First-principles data

cristobalite-like GeSe2 (space group I-42d, tetragonal); r2SCAN+rVV10; mean linear thermal expansion (100 K): 9.4 ppm/K; mean linear thermal expansion (200 K): 11.1 ppm/K; mean linear thermal expansion (300 K): 11.6 ppm/K; mean linear thermal expansion (400 K): 11.8 ppm/K; mean linear thermal expansion (500 K): 11.9 ppm/K; mean linear thermal expansion (700 K): 11.9 ppm/K [experiment: GeSe2 (amorphous): linear thermal expansion coefficient 15.7 10⁻⁶/K]
Cu2 P2 U1 (space group P-3m1, trigonal), +0.75% biaxial strain in the (10-10) plane; DFT-PBEsol (remark: doubtful); net moment: 0.40 μB per atom